Simulation summary

When Mg<sub>3</sub>ZnO<sub>4</sub> in R-3m is calculated with PBE+D4, the cell volume V (hexagonal axes) is 228.6 Å³ and the number of atoms in the cell is 24.
When Sr<sub>2</sub>HfTiO<sub>6</sub> in I4/m is calculated with DFT (PBE), the unit cell volume is 260.0 Å³ and the number of atoms in the cell is 20.
When Pb<sub>5</sub>Ge<sub>11</sub> in P3m1 is calculated with DFT (PBEsol), the cell volume V is 448.2 Å³ and the number of formula units Z is 1.
When Sc<sub>6</sub>HfZr<sub>2</sub> in C2/m is calculated with DFT (r2SCAN), the volume of the conventional unit cell (18 atoms) is 434.5 Å³.